Computed values

formula; space group; case; theory; result
In2AlSe3; No. 1; under uniaxial strain of +3.6% in the [010] direction; HSE06+D3; "calculated smallest direct gap 1.510 eV; energy relative to the unstrained cell 7.402 meV/atom; uniaxial stress, positive in tension 2.313 GPa"
Mo2W2S5Te3; No. 156; under uniaxial strain of -1.6% in the [11-20] direction; PBE0-1/3; calculated smallest direct gap 2.263 eV
CuSrTeF; No. 129; -; HSE06; calculated smallest direct gap 2.615 eV
SnCa2F8; No. 12; -; LDA; calculated smallest direct gap 4.965 eV